{"formula": "RbMgCuTe2", "sg": "I-4m2", "case": "+3% uniaxial strain along [110], other dimensions held", "xc": "HSE06 hybrid DFT", "theoretical direct gap E_g,dir [eV]": 2.535, "strain energy E_s [meV atom⁻¹]": 2.668, "tension-positive uniaxial stress [GPa]": 1.002}
{"formula": "Sc2Rh5P2", "sg": "P4/mmm", "xc": "r2SCAN meta-GGA", "V_zz(P) [×10²¹ V/m²]": 4.00, "EFG asymmetry parameter η at the P site": 0.00}